Computed values

AuIn (space group Cmcm) / r²SCAN / spectral extent of optical hyperbolicity: 0.00 eV / mean interband ε″ (800–2500 nm): 49
Ca3Pd7Al2 (space group No. 166) / r²SCAN / spectral extent of optical hyperbolicity: 0.00 eV / mean interband ε″ (800–2500 nm): 45
SrPt2B (space group No. 180) / r²SCAN / spectral extent of optical hyperbolicity: 0.00 eV / mean interband ε″ (800–2500 nm): 30
BaPd3Si2 (space group No. 12) / r²SCAN / spectral extent of optical hyperbolicity: 0.00 eV / mean interband ε″ (800–2500 nm): 43